Computed values

Within r²SCAN+rVV10, Pb(BF4)2 (space group P-3m1) is found to have a unit cell volume of 146.5 Å³ and a number of atoms in the cell of 11. Within r²SCAN, LaIr3Ge2 (space group P6/mmm) is found to have a unit cell volume (Z = 1) of 106.2 Å³.